Calculated properties

tetragonal Y8Sc (space group I4/mmm) / DFT (r2SCAN) / d(log moment)/d(log volume): 1.25 / K: 38.9 GPa
tetragonal Ti3NbFe4 (space group P4/mmm) / DFT (r2SCAN) / d(log moment)/d(log volume): 3.49 / K: 108 GPa
trigonal Nb3Mn8Ir (space group P3m1) / DFT (r2SCAN) / d(log moment)/d(log volume): 1.81 / K: 101 GPa
orthorhombic Ba5Sr12Ca (space group Cmmm) / DFT (r2SCAN) / d(log moment)/d(log volume): 0.13 / K: 11.1 GPa
Sr2HfNbO6 (space group P4/mmm) / DFT (r2SCAN) / d(log moment)/d(log volume): 1.00 / K: 180 GPa
cubic TiFe2Co (space group F-43m) / DFT (r2SCAN) / d(log moment)/d(log volume): 1.26 / K: 161 GPa
Sc3Fe2Si3 (space group Cmcm) / DFT (r2SCAN) / d(log moment)/d(log volume): 2.43 / K: 109 GPa
orthorhombic CrFe6Al5 (space group Cmmm) / DFT (r2SCAN) / d(log moment)/d(log volume): 1.80 / K: 108 GPa
tetragonal SrLaNiO4 (space group I4mm) / r²SCAN+U / d(log moment)/d(log volume): 1.37 / K: 146 GPa
monoclinic CrPd8Au2 (space group C2/m) / DFT (r2SCAN) / d(log moment)/d(log volume): 1.65
tetragonal NbCo2Ru (space group P4/mmm) / DFT (r2SCAN) / d(log moment)/d(log volume): 2.03 / K: 209 GPa
Fe5Al (space group Cmmm) / DFT (r2SCAN) / d(log moment)/d(log volume): 0.79 / K: 145 GPa
hexagonal Co2Ta9S6 (space group P-62m) / DFT (r2SCAN) / d(log moment)/d(log volume): 1.83 / K: 137 GPa
tetragonal HfMn2Pd9 (space group P4/mmm) / DFT (r2SCAN) / d(log moment)/d(log volume): 0.13 / K: 168 GPa
hexagonal Y6FeGe2 (space group P-62m) / DFT (r2SCAN) / d(log moment)/d(log volume): 0.69 / K: 62.4 GPa
trigonal Yb2O2Se (space group P-3m1) / DFT (r2SCAN) / d(log moment)/d(log volume): -1.02 / K: 105 GPa
C38-type MnAlGe / DFT (r2SCAN) / d(log moment)/d(log volume): 1.51 / K: 109 GPa
tetragonal ScTi2Ni2 (space group P4/mbm) / DFT (r2SCAN) / d(log moment)/d(log volume): 3.01 / K: 129 GPa
LaFeBN (space group P4/nmm) / DFT (r2SCAN) / d(log moment)/d(log volume): 1.30 / K: 142 GPa
monoclinic MnAs4 (space group C2/m) / DFT (r2SCAN) / d(log moment)/d(log volume): 1.02 / K: 34.9 GPa
triclinic GdVO3 (space group P-1) / r²SCAN+U / d(log moment)/d(log volume): 0.07 / K: 159 GPa
orthorhombic SrY5Mg6 (space group Immm) / DFT (r2SCAN) / d(log moment)/d(log volume): 0.22 / K: 39.3 GPa
monoclinic Cu4CoBr6F (space group Cm) / r²SCAN+U / d(log moment)/d(log volume): -0.07 / K: 19.5 GPa
LaYFe10 (space group Pmmm) / DFT (r2SCAN) / d(log moment)/d(log volume): 0.66